{"formula": "barium strontium yttrium oxide (BaSr₂Y₆O₁₂)", "sg": "P6̄, #174", "xc": "HSE06", "calculated VBM–CBM gap [eV]": 4.4}
{"formula": "yttrium lead tin oxide (Y₂PbSnO₆)", "sg": "R3̄, #148", "xc": "GGA-PBEsol", "bulk modulus K [GPa]": 113}
{"formula": "ScSbTe₃", "sg": "Pnma, #62", "case": "Sb_Te, 4c (0.29, 0.25, 0.21)", "xc": "r2SCAN+rVV10 with HSE06 band edges", "N_unpaired (q = 0)": 1, "N_unpaired (q = -1)": 0.00}
{"formula": "K2CuZnSb2", "sg": "P-6m2", "case": "(11-22) surface", "xc": "r2SCAN+rVV10", "work function φ [eV]": 3.6}
{"formula": "MgMnSnS4", "sg": "Imma", "xc": "r²SCAN", "stiffness matrix element C11 [GPa]": 102, "stiffness matrix element C12 [GPa]": 31.4, "stiffness matrix element C13 [GPa]": 56.4, "stiffness matrix element C22 [GPa]": 122, "stiffness matrix element C23 [GPa]": 61.9, "stiffness matrix element C33 [GPa]": 89.4}
{"formula": "Sr2WN3", "sg": "P-1", "case": "holes", "xc": "HSE06 + spin-orbit coupling", "thermopower at 900 K for a doping level of 1e+18 cm⁻³ [uV/K]": 774, "thermopower at 900 K for a doping level of 1e+19 cm⁻³ [uV/K]": 578, "thermopower at 900 K for a doping level of 1e+20 cm⁻³ [uV/K]": 379, "thermopower at 900 K for a doping level of 1e+21 cm⁻³ [uV/K]": 174}
{"formula": "C28H37N3O9", "sg": "P1", "xc": "r2SCAN+rVV10", "formation energy relative to the convex hull [meV atom⁻¹]": 162, "crystal binding energy relative to isolated atoms [eV/atom]": 4.76, "density [g/cm3]": 1.47}
{"formula": "Mg2MnNi3", "sg": "P63/mmc", "xc": "r²SCAN", "Mn 3d PDOS at EF (states/eV/Mn atom)": 0.33, "Ni 3d PDOS at EF (states/eV/Ni atom)": 0.46}